First-principles data

PET-OMat-S (machine-learned potential) run on Pd5Pt2Mn3 (P4/mmm) finished: GH = 57.52 GPa, aggregate Young's modulus Y (VRH) = 142.6 GPa, elastic constant C11 = 171.6 GPa, elastic constant C12 = 26.78 GPa, elastic constant C13 = 71.58 GPa, elastic constant C33 = 137.9 GPa
r2SCAN run on Ca2Cu5Zn5 (Pmmm) finished: number of electrons in occupied 3d states per Cu atom = 9.8, mean energy of the filled copper 3d states measured from the Fermi level = -3.16 eV, number of electrons in occupied 3d states per Zn atom = 10, mean energy of the filled zinc 3d states measured from the Fermi level = -7.57 eV